crystal & symmetry & method & result \\
\hline
MoBa2N2 & Pnma, #62 & PET-MAD, harmonic, on a structure that the potential relaxed and DFT didn't & first phononic band gap edge ratio from a machine-learned interatomic potential (upper/lower, 1 when there is no gap) 1.1; vibrational zero-point energy calculated with a machine learning force field 41.2 meV atom⁻¹; vibrational contribution to the entropy at T = 298 K (ML potential) 164.5 J/(mol K) \\
Y2AlSn2 & P4/mbm & r²SCAN & hull distance 104 meV atom⁻¹; crystal binding energy relative to isolated atoms 4.27 eV per atom; density of states at the Fermi level 0.52 per eV per atom; bare electronic specific heat coefficient γ 6.15 mJ/(mol K²); density 5.84 g cm⁻³; ΔEf with SOC -0.605 eV per atom \\